r2SCAN+rVV10 gives BiSbS3 [C2/m] (remark: elastically unstable) a C11 of 49.1 GPa, a C12 of 26.3 GPa, a C13 of 13.3 GPa, a C22 of 89.1 GPa, a C23 of 28.3 GPa and a C33 of 58.0 GPa. r²SCAN gives Sr2CuAsN [P21/m] a C11 of 94.9 GPa, a C12 of 44.6 GPa, a C13 of 35.9 GPa, a C22 of 108 GPa, a C23 of 38.1 GPa and a C33 of 100 GPa. r2SCAN+rVV10 predicts that Na2H2P2O6·6H2O [C2/c] has a C44 of 17.5 GPa, a C55 of 16.0 GPa, a C66 of 13.1 GPa, a C15 of 3.5 GPa, a C25 of 2.1 GPa and a C35 of -0.1 GPa. r²SCAN predicts that La4Rh2Ag5 [P2/m] has a C44 of 22.2 GPa, a C55 of 22.8 GPa, a C66 of 18.8 GPa, a C15 of -10.5 GPa, a C25 of 2.1 GPa and a C35 of 7.6 GPa. r²SCAN predicts that La7Ta3W4O30 [P-1] has a C44 of 60.9 GPa, a C55 of 46.2 GPa, a C66 of 48.8 GPa, a C14 of -2.7 GPa, a C15 of 0.4 GPa and a C16 of -3.3 GPa. r2SCAN+rVV10 predicts that Cs2SnTe4 [Pnma] has a C11 of 25.5 GPa, a C12 of 9.9 GPa, a C13 of 9.4 GPa, a C22 of 39.6 GPa, a C23 of 6.7 GPa and a C33 of 31.9 GPa. r²SCAN gives CaRh4In3 [P4/mmm] a C11 of 239 GPa, a C12 of 84.1 GPa, a C13 of 99.6 GPa, a C33 of 214 GPa, a C44 of 73.3 GPa and a C66 of 62.5 GPa. r2SCAN+U predicts that BaCo2O4 [Pmmn] has a C11 of 278 GPa, a C12 of 67.8 GPa, a C13 of 93.9 GPa, a C22 of 302 GPa, a C23 of 76.2 GPa and a C33 of 287 GPa. r²SCAN predicts that CaMg4 [Immm] has a C11 of 48.8 GPa, a C12 of 19.3 GPa, a C13 of 15.1 GPa, a C22 of 67.0 GPa, a C23 of 17.2 GPa and a C33 of 75.0 GPa. r²SCAN predicts that Zr8VSn2 [Immm] has a C44 of 33.2 GPa, a C55 of 48.5 GPa and a C66 of 51.1 GPa. r²SCAN predicts that Ca3Ni [Pnma] has a C44 of 12.7 GPa, a C55 of 13.8 GPa and a C66 of 9.7 GPa. r²SCAN predicts that Nd3Ga [Pm-3m] has a C11 of 70.7 GPa, a C12 of 33.1 GPa and a C44 of 24.2 GPa. r2SCAN+rVV10 predicts that (NH4)2PaF7 [P21/c] has a C11 of 96.7 GPa, a C12 of 20.4 GPa, a C13 of 26.5 GPa, a C22 of 66.3 GPa, a C23 of 32.3 GPa and a C33 of 51.9 GPa. r²SCAN predicts that SrBiCuOSe2 [P21/m] has a C11 of 96.5 GPa, a C12 of 36.3 GPa, a C13 of 33.5 GPa, a C22 of 105 GPa, a C23 of 32.1 GPa and a C33 of 68.2 GPa. r²SCAN predicts that Pd8GeAs2 [C2/m] has a C46 of 4.2 GPa. r²SCAN predicts that ZnRhF6 [R-3] has a C11 of 60.7 GPa, a C12 of 9.3 GPa, a C13 of 35.9 GPa, a C33 of 96.6 GPa, a C44 of 40.0 GPa and a C14 of -16.2 GPa. r²SCAN predicts that CaPtAs [I41md] has a C11 of 128 GPa, a C12 of 54.1 GPa, a C13 of 81.8 GPa, a C33 of 192 GPa, a C44 of 32.6 GPa and a C66 of 29.4 GPa. r²SCAN gives TiMn2B4 [Immm] a C11 of 586 GPa, a C12 of 121 GPa, a C13 of 83.3 GPa, a C22 of 420 GPa, a C23 of 99.5 GPa and a C33 of 559 GPa. r2SCAN+U predicts that CrF3 [Pnma] has a C44 of 27.4 GPa, a C55 of 105 GPa and a C66 of 23.1 GPa. r²SCAN predicts that Cs2KRhF6 [Fm-3m] has a C11 of 84.1 GPa, a C12 of 19.1 GPa and a C44 of 13.8 GPa. r²SCAN gives Sc4PtZn3 [Pmmm] a C44 of 31.6 GPa, a C55 of 74.6 GPa and a C66 of 75.8 GPa. r2SCAN+U gives SnV3O9 [Cc] a C11 of 64.1 GPa, a C12 of 29.3 GPa, a C13 of 12.0 GPa, a C22 of 92.1 GPa, a C23 of 34.8 GPa and a C33 of 68.0 GPa. r²SCAN predicts that Cu2ZnSiSe2S2 [C2] has a C44 of 46.9 GPa, a C55 of 31.9 GPa, a C66 of 48.0 GPa, a C15 of -13.2 GPa, a C25 of 0.3 GPa and a C35 of 11.0 GPa. r²SCAN gives YSc3Al4 [Pmma] a C11 of 161 GPa, a C12 of 44.3 GPa, a C13 of 29.3 GPa, a C22 of 114 GPa, a C23 of 67.9 GPa and a C33 of 129 GPa.